Calculated properties

Calculations on Nb2AsP [Imm2, No. 44] with DFT (PBEsol) yield a volume of the conventional unit cell of 130.7 Å³ and a number of formula units Z of 2.
Calculations on Bi2OS2 [P4/nmm, No. 129] with HSE06+D3 yield a volume of the conventional unit cell (10 atoms) of 215.5 Å³ and a volume per atom of 21.55 Å³.
Calculations on Nb5Fe [C2/m] with r2SCAN meta-GGA yield a volume of the conventional unit cell of 203.3 Å³ and a number of formula units Z of 2.
With r2SCAN meta-GGA, we obtain for Sr4RhH7 [C2/m, No. 12] a volume of the conventional unit cell (24 atoms) of 411.1 Å³.
Calculations on CsPbCo2O6 [P312, No. 149] with r2SCAN+rVV10 yield a volume of the conventional unit cell of 164.0 Å³, a number of atoms in the cell of 10 and a volume per atom of 16.40 Å³.
Calculations on Y2RuIn3 [P63/mmc, No. 194] with DFT (PBEsol) yield a volume of the conventional unit cell (Z = 2) of 262.0 Å³ and a volume per atom of 21.83 Å³.
With vdW-DF2, we obtain for divanadium nitride [I41/amd, No. 141] a volume of the conventional unit cell (Z = 4) of 132.8 Å³.
With r2SCAN meta-GGA, we obtain for K2CrWN4 [P1] a volume of the conventional unit cell (8 atoms) of 134.2 Å³.
With SevenNet-l3i5 (machine-learned potential), we obtain for Ta2NbSi6 [C222] a volume of the conventional unit cell (Z = 2) of 265.1 Å³.
With MACE-MPA-0 (machine-learned potential), we obtain for ordered CdSe0.5S0.5 [P-4m2, No. 115] a volume of the conventional unit cell of 112.8 Å³, a number of atoms in the cell of 4 and a volume per atom of 28.19 Å³.
Calculations on Ba6Bi3O2 [I4/mmm, No. 139] with r2SCAN+rVV10 yield a volume of the conventional unit cell of 798.1 Å³ and a number of formula units Z of 2.
Calculations on K3Na2LiAsP17 [P1, No. 1] with HSE06 hybrid DFT yield a volume of the conventional unit cell (24 atoms) of 630.5 Å³.
Calculations on Na3GdI6 [C2] with r2SCAN+rVV10 yield a volume of the conventional unit cell (Z = 2) of 753.4 Å³.
With DFT (PBEsol), we obtain for Ti3C2N [Immm, No. 71] a volume of the conventional unit cell (Z = 2) of 116.3 Å³.
With LAK, we obtain for B2 scandium monoantimonide a volume of the conventional unit cell of 48.89 Å³ and a number of formula units Z of 1.
With r2SCAN meta-GGA, we obtain for ZnGa2Al2 [Ibam, No. 72] a volume of the conventional unit cell (Z = 4) of 354.6 Å³.
Calculations on Ca2SSe [P-6m2, No. 187] with DFT (PBE) yield a volume of the conventional unit cell of 123.1 Å³ and a number of formula units Z of 1.
With r2SCAN meta-GGA, we obtain for Y4ThAs5 [Immm, No. 71] a volume of the conventional unit cell of 504.4 Å³ and a number of formula units Z of 2.
With HSE12s, we obtain for MnIrCoGe [F-43m] a volume of the conventional unit cell (16 atoms) of 218.0 Å³.
With rev-vdW-DF2, we obtain for Tl2BrF [R-3m, No. 166] a volume of the conventional unit cell (hexagonal axes, Z = 3) of 337.9 Å³ and a volume per atom of 28.16 Å³.
With DFT (PBEsol), we obtain for cubic perovskite CsCdBr3 [Pm-3m] a volume of the conventional unit cell (Z = 1) of 164.9 Å³.
Calculations on ZnSnSSe [P3m1, No. 156] with DFT (PBE) (remark: doubtful: it relaxed to a cell whose proportions differ from the given one's by over 8%) yield a volume of the conventional unit cell (4 atoms) of 118.3 Å³.
With rev-vdW-DF2, we obtain for NbTiMoTe6 [P3m1, No. 156] a volume of the conventional unit cell of 245.5 Å³, a number of formula units Z of 1 and a volume per atom of 27.28 Å³.
With r2SCAN meta-GGA, we obtain for CuAu-I ordered InGaAs2 a volume of the conventional unit cell of 102.1 Å³, a number of formula units Z of 1 and a volume per atom of 25.53 Å³.
Calculations on zinc thioindate [P-42m, No. 111] with PET-OMat-S (machine-learned potential) yield a volume of the conventional unit cell (Z = 1) of 173.3 Å³.
Calculations on Mn2SiMoC4 [P3m1, No. 156] with mBEEF yield a volume of the conventional unit cell of 91.65 Å³ and a number of formula units Z of 1.
With DFT (PBEsol), we obtain for Sn3Mg3Se5Te [P3m1, No. 156] a volume of the conventional unit cell (Z = 1) of 383.8 Å³ and a volume per atom of 31.98 Å³.
With r2SCAN meta-GGA, we obtain for CaCuSb [P63/mmc, No. 194] a volume of the conventional unit cell (Z = 2) of 140.8 Å³ and a volume per atom of 23.46 Å³.
Calculations on Hf4AlAs [I422, No. 97] with r2SCAN meta-GGA yield a volume of the conventional unit cell of 232.7 Å³ and a number of atoms in the cell of 12.
Calculations on NiAlSi [P4/nmm] with r2SCAN meta-GGA yield a volume of the conventional unit cell of 82.80 Å³ and a number of atoms in the cell of 6.
Calculations on CdGa4O7 [C2/c] with DFT (PBEsol) yield a volume of the conventional unit cell (48 atoms) of 638.5 Å³.
Calculations on LaNi3O4 [Pm-3n, No. 223] with DFT (PBE) yield a volume of the conventional unit cell (Z = 2) of 182.7 Å³.